DFT results

- In2Sn3S7 (P21/m): HSE06 theoretical lowest direct bandgap 1.02 eV, theoretical electronic band gap E_g with SOC included 1.02 eV, theoretical lowest direct bandgap including spin-orbit interaction 1.02 eV
- CaCr2O6 (C2/m): HSE06 theoretical lowest direct bandgap 2.80 eV
- Ce4N2Se3 (C2/c): HSE06 theoretical lowest direct bandgap 1.64 eV
- FrGdPo2 (R-3m): HSE06 theoretical lowest direct bandgap 1.75 eV
- Mg2Ni2Ta2O9 (P-3c1): HSE06 theoretical lowest direct bandgap 5.09 eV, theoretical electronic band gap E_g with SOC included 5.03 eV
- La2CuRhO6 (P21/m): HSE06 theoretical lowest direct bandgap 0.73 eV
- tetragonal lead(II) titanate (P4mm), r²SCAN-relaxed geometry: r2SCAN0 theoretical lowest direct bandgap 5.01 eV
- GaPSe4 (C2/c): HSE06 theoretical lowest direct bandgap 2.16 eV, theoretical electronic band gap E_g with SOC included 2.07 eV
- LaYCu2O2Se2 (Pmma): HSE06 theoretical lowest direct bandgap 2.36 eV, theoretical electronic band gap E_g with SOC included 2.28 eV, volumetric mass density 6.49 g cm⁻³, energy above the lowest-energy combination of other phases 6 meV per atom
- La3SbSe6 (Cmc21): r2SCAN+rVV10 theoretical lowest direct bandgap 1.44 eV, theoretical electronic band gap E_g with SOC included 1.32 eV
- Bi2Ti5Sn17O48 (P1): r2SCANh theoretical lowest direct bandgap 2.26 eV, theoretical electronic band gap E_g with SOC included 2.06 eV, volumetric mass density 6.70 g cm⁻³, energy above the lowest-energy combination of other phases 40 meV per atom
- MnSc6O12 (R-3): r2SCAN+U theoretical lowest direct bandgap 0.32 eV
- Cu2WSe4 (P-42m): r2SCAN+rVV10 theoretical lowest direct bandgap 1.52 eV, theoretical electronic band gap E_g with SOC included 1.05 eV
- dititanium trioxide (Ti2O3) (P-1): HSE06 theoretical lowest direct bandgap 1.73 eV
- ordered CuIn0.5Ga0.5Se2 (I-42m): HSE06 theoretical lowest direct bandgap 0.83 eV, theoretical electronic band gap E_g with SOC included 0.75 eV, theoretical lowest direct bandgap including spin-orbit interaction 0.75 eV
- Li4PdZrO6 (C2): HSE06 theoretical lowest direct bandgap 3.67 eV, theoretical electronic band gap E_g with SOC included 3.53 eV
- MgZn4S5 (P3m1): HSE06 theoretical lowest direct bandgap 3.45 eV
- ferberite (ferrous tungstate) (P2/c): HSE06+D3 (remark: D3 may have made this false) theoretical lowest direct bandgap 2.33 eV
- Hg2GeSe4 (I-4): HSE06 theoretical lowest direct bandgap 1.24 eV [experiment: band gap 1.17 eV (low-temperature tetragonal)]
- KBaPbTaO6 (F-43m): HSE06 theoretical lowest direct bandgap 3.27 eV, volumetric mass density 7.77 g cm⁻³, energy above the lowest-energy combination of other phases 12 meV per atom
- UPu2S5 (Pnma): HSE06 theoretical lowest direct bandgap 1.29 eV
- KCuThSe2S (Cmcm): r2SCAN+rVV10 theoretical lowest direct bandgap 1.99 eV, theoretical electronic band gap E_g with SOC included 1.91 eV
- WSF4 (Pca21): r2SCAN+rVV10 theoretical lowest direct bandgap 3.28 eV, theoretical electronic band gap E_g with SOC included 3.15 eV
- CuScTi2S6 (P1): r2SCAN theoretical lowest direct bandgap 0.81 eV
- BeSiS3 (C2221): r2SCAN theoretical lowest direct bandgap 3.28 eV
- matlockite-type strontium chloride fluoride (P4/nmm): HSE06 theoretical lowest direct bandgap 7.36 eV, theoretical electronic band gap E_g with SOC included 7.32 eV
- Lu6WO12 (R-3): HSE06 theoretical lowest direct bandgap 4.37 eV
- Tl2NpO2Cl4 (C2/m): r2SCAN+rVV10 theoretical lowest direct bandgap 1.28 eV, theoretical electronic band gap E_g with SOC included 0.92 eV
- CdIn2NpCl8 (P2/m): r2SCAN+rVV10 theoretical lowest direct bandgap 0.95 eV, theoretical electronic band gap E_g with SOC included 0.90 eV
- C16H10I2O2 (C2/c): HSE06 theoretical lowest direct bandgap 3.17 eV, theoretical electronic band gap E_g with SOC included 3.08 eV, theoretical lowest direct bandgap including spin-orbit interaction 3.08 eV
- YZnInTe3 (Cmcm): HSE06 theoretical lowest direct bandgap 1.58 eV, theoretical electronic band gap E_g with SOC included 1.33 eV, theoretical lowest direct bandgap including spin-orbit interaction 1.48 eV
- Li4ThSe4 (C2/m): r2SCAN theoretical lowest direct bandgap 2.60 eV, theoretical electronic band gap E_g with SOC included 2.49 eV